## HfGe(111) slab (Fm-3m), terminated by a half-occupied layer of Ge, with Hf beneath
r²SCAN results
work function φ: 5.02 eV

## Ti3TaC2N2(11-20) slab (R-3m), 7.6 Å thick layer
HSE06 results
work function φ: 3.51 eV

## LaNiRuB2(001) slab (I-4m2), La-terminated, with B beneath
r²SCAN results
work function φ: 2.77 eV

## CaLaSe2 (I41/amd), (001) surface, 17.8 Å film
HISS results
remark: doubtful
work function φ: 2.11 eV

## Sr2RhO4(001) slab (I41/acd)
r²SCAN results
work function φ: 2.89 eV

## BaRhIn3(110) slab (Cmmm), In-terminated, with In and Ba beneath
r²SCAN results
work function φ: 4.21 eV

## Zr3Si (P42/n), (120) surface
PBEsol results
work function φ: 3.74 eV

## Ag2In3Sn2 (C2/m), (110) surface, 8.4 Å film
HSE06 results
work function φ: 4.02 eV

## TiVB3 (Cmcm), (131) surface
r²SCAN results
work function φ: 4.57 eV

## Co, slab model of the (0001) surface, slab thickness of about 15 Å
r²SCAN results
work function φ: 4.55 eV

## Zr4Fe3RuGe4(100) slab (P-42m)
r²SCAN results
work function φ: 4.02 eV

## Mo5Ru(10-13) slab (P-3m1)
r2SCAN+rVV10 results
work function φ: 4.60 eV

## ScPtIn(10-10) slab (P-62m), ScPtIn-terminated, with In beneath
r²SCAN results
work function φ: 4.06 eV

## YRhGa3Ge(112) slab (Cmcm)
r²SCAN results
work function φ: 4.23 eV

## Y3Pd2Si3(100) slab (Cmcm), Y3Pd2Si3-terminated, with Y3Pd2Si3 beneath
r²SCAN results
work function φ: 3.83 eV

## Sc2CrCo3(0001) slab (P63/mmc)
r2SCAN+rVV10 results
work function φ: 3.33 eV